Computed values

Compound & Space group & System & Method & Remark & S (900 K, doping 1e+18 cm⁻³) [μV K⁻¹] & S (900 K, doping 1e+19 cm⁻³) [μV K⁻¹] & S (900 K, doping 1e+20 cm⁻³) [μV K⁻¹] & S (900 K, doping 1e+21 cm⁻³) [μV K⁻¹] \\
\hline
sodium aluminum selenide (NaAlSe$_2$) & I4/mcm, No. 140 & hole transport & HSE06 + SOC & - & 742 & 544 & 347 & 156 \\
cesium sulfide (Cs$_2$S$_3$) & Cmc2$_1$, No. 36 & n-type conduction & r2SCAN + SOC & - & -628 & -430 & -238 & -78 \\
aluminum tin selenide (AlSnSe) & R$\bar{3}$m, No. 166 & hole transport & r2SCAN + SOC & The undoped crystal's own electrons and holes change the coefficient by 10 μV/K or more up to 10²⁰ per cm³ at 300 K, up to 10²⁰ at 600 K and up to 10²¹ at 900 K, and the second set's often at heavier doping and lower temperature too. Those values, of which some even have their sign reversed, hang on the overlap, and on giving electrons and holes the same relaxation time. r2SCAN can close a real gap. HSE06 gives these bands no gap & -36 & -36 & -32 & 17 \\
calcium arsenide (Ca$_5$As$_4$) & Cmce, No. 64 & n-type conduction & r2SCAN + SOC & The undoped crystal's own electrons and holes change the coefficient by 10 μV/K or more up to 10¹⁹ per cm³ at 600 K and up to 10²⁰ at 900 K, and the second set's often at heavier doping and lower temperature too. Those values hang on the gap, and on giving electrons and holes the same relaxation time. r2SCAN usually makes a gap too narrow. HSE06 gives these bands a gap of 0.80 eV & -83 & -166 & -347 & -174 \\
Cu$_2$HgSnSe$_2$S$_2$ & Fmm2, No. 42 & hole transport & HSE06 + SOC & - & -69 & 454 & 318 & 146 \\
OsGe2 & C2/m & holes & r2SCAN + SOC & The undoped crystal's own electrons and holes change the coefficient by 10 μV/K or more up to 10²⁰ per cm³ at 300 K, up to 10²⁰ at 600 K and up to 10²¹ at 900 K, and the second set's often at heavier doping and lower temperature too. Those values hang on the overlap, and on giving electrons and holes the same relaxation time. HSE06 gives these bands a gap of 0.22 eV & 41 & 43 & 59 & 98 \\
calcium hafnium oxide (Ca$_4$Hf$_4$O$_{11}$) & Pm, No. 6 & n-type conduction & HSE06 + SOC & - & -660 & -463 & -270 & -116 \\
BaGeS$_2$ & P2$_1$/c, No. 14 & hole transport & r2SCAN + SOC & - & 704 & 506 & 310 & 133 \\
Ca2SiS4 & Pnma & electrons & r2SCAN + SOC & - & -684 & -486 & -288 & -108 \\
cesium protactinium fluoride (Cs$_2$PaF$_7$) & C2/c, No. 15 & n-type conduction & r2SCAN + SOC & The electrons are so heavy that they may hop rather than move in bands, which the calculation assumes & -911 & -713 & -515 & -316 \\
lithium niobium oxide (Li$_2$Nb$_4$O$_{11}$) & C2/m, No. 12 & n-type conduction & r2SCAN + SOC & - & -705 & -506 & -308 & -106 \\
Ga$_4$SiO$_8$ & C2/m, No. 12 & hole transport & HSE06 + SOC & The holes are so heavy that they may hop rather than move in bands, which the calculation assumes & 805 & 607 & 409 & 210 \\